DFT results

At the vdW-DF2 level, CdPbAs2 (space group P-4m2) shows a unit cell volume (4 atoms) of 137.6 Å³ and a volume per atom of 34.39 Å³.
At the AM05 level, NaNbO3 (space group P4mm) shows a unit cell volume (5 atoms) of 62.45 Å³.
According to PBE, wurtz-stannite Li2CdGeS4 has a unit cell volume of 349.3 Å³ and a number of atoms in the cell of 16.
According to r2SCAN+U, RbNa2PuI6 (space group R3) has a unit cell volume (hexagonal axes, 30 atoms) of 1320 Å³.
According to r2SCAN, YbGaSi (space group P-6m2) has a unit cell volume (Z = 1) of 59.73 Å³ and a volume per atom of 19.91 Å³.
At the LDA level, NbNBr (space group Pmn21) shows a unit cell volume (Z = 2) of 119.8 Å³.
According to r2SCAN, ordered ScSi1.5Ge1.5 (space group C2/m) has a unit cell volume of 562.1 Å³ and a number of atoms in the cell of 32.
According to PBEsol, MgVN2 (space group R-3m) has a unit cell volume (hexagonal axes) of 108.1 Å³ and a number of atoms in the cell of 12.
According to r2SCAN, Ti2MnCo2Sb3 (space group P31) has a unit cell volume of 442.8 Å³ and a number of formula units Z of 3.
According to r2SCAN+rVV10, Lu2ZnSe4 (space group Pnma) has a unit cell volume (Z = 4) of 715.1 Å³.
According to LDA, HfPb2SiO8 (space group I-4m2) has a unit cell volume of 300.9 Å³ and a number of atoms in the cell of 24.
According to PET-OMat-S (machine-learned potential), YAuAgAl (space group F-43m) has a unit cell volume of 316.0 Å³ and a number of atoms in the cell of 16.
According to r2SCAN+SOC, TlIn3Br4 (space group Cmmm) has a unit cell volume (16 atoms) of 584.2 Å³.
According to r2SCAN+rVV10, Sc3SbTe2 (space group P-3m1) has a unit cell volume of 151.2 Å³ and a number of formula units Z of 1.
At the r2SCAN level, Mg2Hg2Al (space group P3) shows a unit cell volume of 1485 Å³, a number of atoms in the cell of 75 and a volume per atom of 19.80 Å³.
At the r2SCAN level, LaNiRhP2 (space group P4/nmm) shows a unit cell volume (Z = 2) of 160.4 Å³.